DFT results

With PBE, we obtain for MgZnGeSe4 (No. 12) a cell volume V (28 atoms) of 684.0 Å³.
With PET-OMat-S (machine-learned potential), we obtain for Ti4Pt4Pb3Si (titanium platinum lead silicide) (No. 25) a unit cell volume (Z = 1) of 241.2 Å³.
With HSE06, we obtain for Ti5Se4 (I4/m) a unit cell volume of 319.8 Å³ and a number of formula units Z of 2.
Calculations on intermetallic SrCaAg (No. 63) with r2SCAN yield a volume of the conventional unit cell (Z = 4) of 429.7 Å³.
Calculations on Ge3Si7 (No. 160) with PBE yield a unit-cell volume (hexagonal axes) of 638.8 Å³ and a number of formula units Z of 3.
With PBEsol, we obtain for Ti4WMo3C4 (titanium tungsten molybdenum carbide) (No. 160) a unit cell volume (hexagonal axes) of 445.8 Å³ and a number of formula units Z of 3.
With revPBE, we obtain for BaSrTi2O6 (BST50) (No. 225) a volume of the conventional unit cell of 514.0 Å³ and a number of atoms in the cell of 40.
Calculations on BaPbCu4O4 (barium lead copper oxide) (No. 119) with PBEsol yield a unit-cell volume of 310.7 Å³, a number of formula units Z of 2 and a volume per atom of 15.54 Å³.
Calculations on CsPdO6I (No. 149) with LDA yield a unit cell volume of 150.0 Å³, a number of atoms in the cell of 9 and a volume per atom of 16.66 Å³.
With HSEsol, we obtain for Mg24HgZn7O32 (magnesium mercury zinc oxide) (No. 123) a unit cell volume (Z = 1) of 599.7 Å³.
With r2SCAN, we obtain for CaLa2InO (calcium lanthanum indium oxide) (No. 123) a cell volume V (Z = 1) of 126.7 Å³.
Calculations on ullmannite-type PdSbS (No. 198) with r2SCAN yield a unit cell volume of 243.4 Å³, a number of atoms in the cell of 12 and a volume per atom of 20.28 Å³.
With PBE, we obtain for intermetallic MnCuCd2 (No. 123) a unit cell volume of 68.94 Å³, a number of formula units Z of 1 and a volume per atom of 17.24 Å³.
Calculations on Sc6SbO12 (No. 148) with r2SCAN yield a cell volume V (hexagonal axes, 57 atoms) of 649.2 Å³ and a volume per atom of 11.39 Å³.
With PBEsol, we obtain for Co (Fm-3m) a cell volume V of 41.46 Å³ and a number of atoms in the cell of 4.
With BEEF-vdW, we obtain for CdHgO2 (Pmmn) a volume of the conventional unit cell (8 atoms) of 117.5 Å³.
With LDA, we obtain for ordered Hf0.5Ti0.5Si2 (No. 38) a cell volume V (12 atoms) of 175.4 Å³ and a volume per atom of 14.62 Å³.
Calculations on Ba3InN3 (barium indium nitride) (No. 176) with LDA yield a unit cell volume (Z = 2) of 318.7 Å³ and a volume per atom of 22.77 Å³.
With r²SCAN+D3(BJ), we obtain for Cd2HgO3 (Cc) a conventional cell volume of 332.8 Å³ and a number of formula units Z of 4.
With r2SCAN, we obtain for TiIrAl (P-62m) a volume of the conventional unit cell of 135.8 Å³ and a number of atoms in the cell of 9.
Calculations on CaRhSb (calcium rhodium antimonide) (No. 62) with r²SCAN+rVV10 yield a unit cell volume of 257.4 Å³ and a number of formula units Z of 4.
With optB86b-vdW, we obtain for BaTeO3 (barium tellurite) (No. 161) a cell volume V (hexagonal axes) of 517.8 Å³ and a number of atoms in the cell of 30.
With SCAN, we obtain for Hf2InC MAX phase (P63/mmc) a unit cell volume of 138.4 Å³, a number of atoms in the cell of 8 and a volume per atom of 17.30 Å³.
With r2SCAN, we obtain for Li6NI2Cl (No. 87) a unit cell volume of 373.0 Å³ and a number of formula units Z of 2.